## Fe3V2Sb(PO4)6 [R3]
r2SCAN+U results
magnetic moment: 5.00 μB per formula unit

## Rh2VGa [Fm-3m]
DFT (PBE) results
total spin moment: 1.66 μB/formula unit

## Cs3CuSnTe4 [P212121]
r2SCAN meta-GGA results
total magnetic moment: 0.00 μB/formula unit

## Zr2MoB2 [P4/mbm]
r2SCAN meta-GGA results
magnetic moment: 0.00 μB/formula unit

## KLuF4 [I41/a]
DFT (PBE) results
total spin moment per formula unit: 0.00 μB

## pentaniobium trisilicide [I4/mcm]
DFT (PBE) results
total magnetic moment: 0.00 μB per formula unit

## europium(II) carbonate [R3m]
DFT (PBE) results
magnetic moment: 7.0 μB/formula unit

## VMoO3 [R-3]
r2SCAN+U results
magnetic moment: 0.00 μB/formula unit

## Cu3Ni16O19 [R3]
r2SCAN+U results
magnetic moment: 0.00 μB/formula unit

## LiHgCl3 [I-4m2]
r2SCAN+rVV10 results
net moment per formula unit: 0.00 μB

## Cs24Cr7VO28 [P1]
HSE06 hybrid DFT results
remark: the magnetic order is undecided
total spin moment: 3.0 μB/formula unit

## Fe3Ni2 [Fmmm]
DFT (PBEsol) results
remark: another spin order may be lower
magnetic moment: 8.25 μB per formula unit